DFT results

We ran r2SCAN on tetragonal TiCoPdCu (space group P4mm) (remark: metallic, and in good metals electrons carry most of the heat) and found that its bulk over shear modulus is 2.44, its longitudinal sound speed is 5.46 km/s, its transverse sound speed is 2.81 km/s, its mean sound speed is 3.15 km/s, its Debye temperature is 396 K and its minimum lattice thermal conductivity is 1.1 W/(m K).
We ran r²SCAN+rVV10 on monoclinic CsPuGeSe₃ (space group P2₁/m) and found that its quadrupole coupling size (Ge) is 40.5 MHz and its highest NQR line (Ge) is 6.71 MHz.
When rhombohedral Cs₂RbAg₃Sb₂ (space group R3̄m) is calculated with r²SCAN+rVV10, the quadrupole coupling size (Rb) is 4.07 MHz, the highest NQR line (Rb) is 2.04 MHz, the field gradient Vzz (Ag) is -18.7 ×10²¹ V/m², the field gradient's asymmetry (Ag) is 0.21, the field gradient Vzz (Sb) is 4.86 ×10²¹ V/m² and the field gradient's asymmetry (Sb) is 0.00.
We ran r²SCAN+rVV10 on orthorhombic Rb₂CaPbSb₂ (space group Ibam) and found that its energy of formation is -0.68 eV per atom.
When hexagonal ErNbN₂ (space group P6₃/mmc) is calculated with r²SCAN+rVV10 (remark: 4f moments left out), the net moment is 0.00 μB per atom.
When orthorhombic TiMoCo₆ (space group Pmm2) is calculated with r2SCAN, the nearest neighbours (Co–Co) is 2.39 Å, the nearest neighbours (Ti–Co) is 2.50 Å and the nearest neighbours (Mo–Co) is 2.51 Å.
We ran r2SCAN on tetragonal SrAg₆Si₂ (space group P4/mmm) and found that its bulk modulus is 86 GPa.
When orthorhombic LaBiTe₅(010) (space group Cmcm) is calculated with r²SCAN+D4, the work function is 5.08 eV.
We ran r2SCAN on the (100) surface of Sr7GeN6 (space group Pbcn) (ending in Sr over Sr and N, from the bulk band edges) and found that its surface electron affinity is 0.26 eV.
When trigonal SiO₂(011̄1)/tetragonal InGaAs₂(100) [zincblende (110)] is calculated with r²SCAN+rVV10, the shortest distance across is 1.83 Å.
We ran r2SCAN on hexagonal Y₁₀RhCd₃ (space group P6₃/mmc) (remark: metallic, and in good metals electrons carry most of the heat) and found that its bulk over shear modulus is 2.10, its longitudinal sound speed is 3.98 km/s, its transverse sound speed is 2.15 km/s, its mean sound speed is 2.40 km/s, its Debye temperature is 234 K and its minimum lattice thermal conductivity is 0.49 W/(m K).
When Mg3Sb2 (space group P-3m1) (on the r2SCAN+rVV10 structure) is calculated with DD-RSH-CAM (remark: without spin–orbit coupling, which may invert its bands), the theoretical band gap is 0.62 eV. Measurements on it find a band gap of 0.82 eV (hexagonal).
We ran r²SCAN+rVV10 on P-3m1 La2O3(0001) on Pnma YF3(101) and found that its work of separation is 1.19 J/m², its shortest distance across is 2.15 Å and its interface dipole is -0.69 eV.
We ran r2SCAN on cubic Ti₂C (at 600 K) (remark: metallic, and in good metals electrons carry most of the heat; by r2SCAN, their part is 27 W/(m K) at 300 K; the lattice part leaves out scattering by electrons, so may be too high) and found that its lattice thermal conductivity is 23 W/(m K), its isotopically pure lattice thermal conductivity is 24 W/(m K), its lattice thermal conductivity in 100 nm grains is 13 W/(m K), its lattice thermal diffusivity is 8.0 mm²/s, its isochoric heat capacity is 2.86 MJ/(m³ K) and its heat capacity weighted anharmonic linewidth percent of frequency is 1.2.
When δ′-SrSiO3 (space group P21/c) is calculated with r2SCAN, the density is 3.98 g/cm³, the energy above competing phases is 26 meV/atom and the cohesive energy is 6.24 eV/atom. In experiments on SrSiO3 (hexagonal SrSiO3), the density is 3.65 g/cm³ (single crystal).
We ran r2SCAN on tetragonal ScZrSi (space group P4/nmm) and found that its interband ε2 (0.5 eV) is 38, its interband ε2 (0.75 eV) is 29, its interband ε2 (1 eV) is 30, its interband ε2 (1.25 eV) is 26, its interband ε2 (1.5 eV) is 20 and its interband ε2 (2 eV) is 20.